Computed values

rMS-RPBEl run on ordered Ba0.5Sr0.25Ca0.25 (F-43m) (remark: doubtful) finished: average vF = 2.023 10⁵ m/s